DFT results

With HSE, we obtain for arsenic on the silicon site next to carbon on the silicon site (AsSi–CSi) in α-quartz SiO2 [P3221, no. 154] (remark: the host may rearrange around As_Si–C_Si(-1)) a binding energy (positive if they attract) (As_Si(-1) + C_Si(0) → As_Si–C_Si(-1)) of 1.47 eV. Calculations on hcp Sc [P63/mmc, no. 194] with rVV10 yield a bulk modulus of 57 GPa. Experimentally, it has a bulk modulus of 56.7 GPa (298 K). Calculations on AlCo4Fe3 [Im-3m, no. 229] with r²SCAN, quasi-harmonic to first order yield a mean linear thermal expansion at 300 K by r2SCAN of 8.4 10⁻⁶/K, a mean linear thermal expansion from 300 to 1000 K by r2SCAN of 9.1 10⁻⁶/K, a mean Grüneisen parameter at 300 K by r2SCAN of 1.53 and a thermal pressure coefficient at 300 K by r2SCAN of 4.94 MPa/K. With r²SCAN+rVV10, we obtain for K3GdP2 [Ibam] a volume of 34.4 Å³/atom. Calculations on Ag2Mg3Y [C2/m, no. 12] with r²SCAN yield a field gradient Vzz (Y) of 5.78 ×10²¹ V/m² and a field gradient's asymmetry (Y) of 0.49. Calculations on In2Mg2SeS4 [P-3m1, no. 164] (at 300 K) with r²SCAN+rVV10 yield a cubic forces at classical thermal displacements percent of harmonic of 21, a four phonon percent of heat carrying phonons scattering of 11 and a tunnelling percent of conductivity of 2. Calculations on SnGa4Pd3Sr2 [P-4m2, no. 115] with r²SCAN yield a states at the Fermi level of 0.49 per eV per atom. Calculations on hole-type charge carriers in GaCdON [Pca21, no. 29] with r²SCAN + SOC (remark: The undoped crystal's own electrons and holes change the coefficient by 10 μV/K or more up to 10¹⁸ per cm³ at 900 K, and the second set's often at heavier doping and lower temperature too. Those values hang on the gap, and on giving electrons and holes the same relaxation time. r2SCAN usually makes a gap too narrow. HSE06 gives these bands a gap of 1.64 eV) yield a highest power factor over relaxation time (300 K) of 12 ×10¹⁰ W/(m K² s), a highest power factor over relaxation time (600 K) of 27 ×10¹⁰ W/(m K² s) and a highest power factor over relaxation time (900 K) of 38 ×10¹⁰ W/(m K² s).